Within r²SCAN, orthorhombic La5RuSi2 (Pbam) is found to have a reflectance (450 nm) of 51 %, a reflectance (550 nm) of 50 %, a reflectance (633 nm) of 52 % and a reflectance (650 nm) of 52 %.
orthorhombic NaCrAsO (Pmma) was studied in r²SCAN, where its reflectance (450 nm) equals 33 %, its reflectance (550 nm) equals 30 %, its reflectance (633 nm) equals 30 % and its reflectance (650 nm) equals 30 %.
Within r²SCAN, tetragonal Ca2AgIn (P4/mmm) is found to have a reflectance (450 nm) of 49 %, a reflectance (550 nm) of 42 %, a reflectance (633 nm) of 57 % and a reflectance (650 nm) of 58 %.
monoclinic Y4PdPt3 (Pm) was studied in r²SCAN, where its reflectance (450 nm) equals 47 %, its reflectance (550 nm) equals 44 %, its reflectance (633 nm) equals 44 % and its reflectance (650 nm) equals 45 %.
rhombohedral Sr2MgAl3 (R-3m) was studied in r²SCAN, where its reflectance (450 nm) equals 58 %, its reflectance (550 nm) equals 59 %, its reflectance (633 nm) equals 64 % and its reflectance (650 nm) equals 64 %.
Within r²SCAN, tetragonal CrRhPd2 (P4/mmm) is found to have a reflectance (450 nm) of 62 %, a reflectance (550 nm) of 64 %, a reflectance (633 nm) of 72 % and a reflectance (650 nm) of 74 %.
Within r²SCAN, La2Rh5GaB2 (P4/mbm) is found to have a reflectance (450 nm) of 43 %, a reflectance (550 nm) of 45 %, a reflectance (633 nm) of 45 % and a reflectance (650 nm) of 45 %.
Within r²SCAN, C14 CeOs2 (P63/mmc) is found to have a reflectance (450 nm) of 60 %, a reflectance (550 nm) of 62 %, a reflectance (633 nm) of 62 % and a reflectance (650 nm) of 62 %.
tetragonal ordered Ca4As2.5P0.5 (I-4) was studied in r2SCAN+rVV10, where its reflectance (450 nm) equals 33 %, its reflectance (550 nm) equals 21 %, its reflectance (633 nm) equals 15 % and its reflectance (650 nm) equals 13 %.
Within r²SCAN, orthorhombic CaBi2TaO8 (Cmmm) is found to have a reflectance (450 nm) of 21 %, a reflectance (550 nm) of 18 %, a reflectance (633 nm) of 15 % and a reflectance (650 nm) of 14 %.
monoclinic Ba4PbTeBr2 (P2/m) was studied in r2SCAN+rVV10, where its reflectance (450 nm) equals 19 %, its reflectance (550 nm) equals 21 %, its reflectance (633 nm) equals 23 % and its reflectance (650 nm) equals 23 %.
Within r²SCAN, orthorhombic Ti2TaMo3 (Cmmm) is found to have a reflectance (450 nm) of 52 %, a reflectance (550 nm) of 51 %, a reflectance (633 nm) of 52 % and a reflectance (650 nm) of 53 %.
tetragonal Mg4RhCu (I422) was studied in r²SCAN, where its reflectance (450 nm) equals 63 %, its reflectance (550 nm) equals 64 %, its reflectance (633 nm) equals 67 % and its reflectance (650 nm) equals 67 %.
Within r²SCAN, rhombohedral ScHfNb2C4 (R3m) is found to have a reflectance (450 nm) of 38 %, a reflectance (550 nm) of 44 %, a reflectance (633 nm) of 45 % and a reflectance (650 nm) of 46 %.
Within r²SCAN, orthorhombic Mg6In5Al (Immm) is found to have a reflectance (450 nm) of 85 %, a reflectance (550 nm) of 84 %, a reflectance (633 nm) of 81 % and a reflectance (650 nm) of 80 %.
Within r²SCAN, rhombohedral Y2InC (R-3m) is found to have a reflectance (450 nm) of 39 %, a reflectance (550 nm) of 45 %, a reflectance (633 nm) of 46 % and a reflectance (650 nm) of 47 %.
Within r²SCAN, tetragonal La3ZnAl2 (P4/mmm) is found to have a reflectance (450 nm) of 67 %, a reflectance (550 nm) of 61 %, a reflectance (633 nm) of 57 % and a reflectance (650 nm) of 58 %.
D019 WCo3 (P63/mmc) was studied in r²SCAN, where its reflectance (450 nm) equals 66 %, its reflectance (550 nm) equals 63 %, its reflectance (633 nm) equals 63 % and its reflectance (650 nm) equals 63 %.
trigonal LaGaGe (P3m1) was studied in r²SCAN, where its reflectance (450 nm) equals 47 %, its reflectance (550 nm) equals 47 %, its reflectance (633 nm) equals 47 % and its reflectance (650 nm) equals 47 %.
tetragonal YAlSi (I4_1md) was studied in r²SCAN, where its reflectance (450 nm) equals 43 %, its reflectance (550 nm) equals 54 %, its reflectance (633 nm) equals 56 % and its reflectance (650 nm) equals 56 %.
orthorhombic HfFeCo (Imma) was studied in r²SCAN, where its reflectance (450 nm) equals 57 %, its reflectance (550 nm) equals 58 %, its reflectance (633 nm) equals 60 % and its reflectance (650 nm) equals 60 %.
orthorhombic Sc3ZrP4 (Cmmm) was studied in r²SCAN, where its reflectance (450 nm) equals 42 %, its reflectance (550 nm) equals 41 %, its reflectance (633 nm) equals 37 % and its reflectance (650 nm) equals 36 %.
Hf2ZrRu (P4/mmm) was studied in r²SCAN, where its reflectance (450 nm) equals 51 %, its reflectance (550 nm) equals 53 %, its reflectance (633 nm) equals 55 % and its reflectance (650 nm) equals 55 %.
orthorhombic MgAuGa (Pnma) was studied in r²SCAN, where its reflectance (450 nm) equals 62 %, its reflectance (550 nm) equals 55 %, its reflectance (633 nm) equals 63 % and its reflectance (650 nm) equals 66 %.
SrRh6SbAs3 (P-6m2) was studied in r²SCAN, where its reflectance (450 nm) equals 50 %, its reflectance (550 nm) equals 55 %, its reflectance (633 nm) equals 51 % and its reflectance (650 nm) equals 51 %.
Within r²SCAN, tetragonal IrPtZn2 (P4/mmm) is found to have a reflectance (450 nm) of 51 %, a reflectance (550 nm) of 58 %, a reflectance (633 nm) of 55 % and a reflectance (650 nm) of 56 %.
hexagonal Y5Ir3 (P6_3/mcm) was studied in r²SCAN, where its reflectance (450 nm) equals 51 %, its reflectance (550 nm) equals 52 %, its reflectance (633 nm) equals 57 % and its reflectance (650 nm) equals 59 %.
CaRhAl (Pnma) was studied in r²SCAN, where its reflectance (450 nm) equals 59 %, its reflectance (550 nm) equals 61 %, its reflectance (633 nm) equals 60 % and its reflectance (650 nm) equals 58 %.
UOs3B2 (P6/mmm) was studied in r²SCAN, where its reflectance (450 nm) equals 50 %, its reflectance (550 nm) equals 54 %, its reflectance (633 nm) equals 55 % and its reflectance (650 nm) equals 55 %.
hexagonal Hf4InC2S (P-6m2) was studied in r²SCAN, where its reflectance (450 nm) equals 43 %, its reflectance (550 nm) equals 47 %, its reflectance (633 nm) equals 49 % and its reflectance (650 nm) equals 49 %.
LaCu2Zn3 (P6/mmm) was studied in r²SCAN, where its reflectance (450 nm) equals 57 %, its reflectance (550 nm) equals 52 %, its reflectance (633 nm) equals 61 % and its reflectance (650 nm) equals 64 %.
HfZrCoIr (F-43m) was studied in r²SCAN, where its reflectance (450 nm) equals 44 %, its reflectance (550 nm) equals 44 %, its reflectance (633 nm) equals 43 % and its reflectance (650 nm) equals 43 %.